compound & space group & theory & result \\
\hline
B7N6P & R3m & mBEEF & cell volume (hexagonal axes) 273.9 Å³; number of atoms in the cell 42; volume per atom 6.522 Å³ \\
MgCd$_3$S$_3$Se & Cm & DFT-PBEsol & cell volume 399.5 Å³; number of formula units Z 2 \\
Sr$_4$Zn$_8$SnGeSi$_6$ & I-42m & PET-OMAD-S (machine-learned potential) & cell volume 773.1 Å³; number of formula units Z 2; volume per atom 19.33 Å³ \\
C14 TmMg$_2$ & - & DFT-r2SCAN & cell volume (12 atoms) 301.7 Å³ \\
Ru$_4$GeSi$_3$ & Pm & SevenNet-l3i5 (machine-learned potential) & cell volume (8 atoms) 113.7 Å³; volume per atom 14.21 Å³ \\
Sc$_2$AlGa & Amm2 & PET-OMat-S (machine-learned potential) & cell volume 159.3 Å³; number of atoms in the cell 8 \\
VMoC & P31m & DFT-r2SCAN & cell volume 104.5 Å³; number of atoms in the cell 9; volume per atom 11.61 Å³ \\
MgZn$_4$S$_5$ & R3m & PET-OMAD-S (machine-learned potential) & cell volume (hexagonal axes, 30 atoms) 595.4 Å³ \\
Ba$_7$BiW$_{16}$O$_{48}$ & P1 & r²SCAN+U & cell volume (Z = 1) 1116 Å³ \\
strontium fluorochloride & F-43m & PET-OMAD-S (machine-learned potential) & cell volume (12 atoms) 267.7 Å³; volume per atom 22.31 Å³ \\
MgScAlO$_4$ & Imma & DFT-r2SCAN & cell volume (28 atoms) 299.3 Å³ \\
PtNi6 & R-3 & PET-OMat-S (machine-learned potential) & cell volume (hexagonal axes) 242.5 Å³; number of atoms in the cell 21; volume per atom 11.55 Å³ \\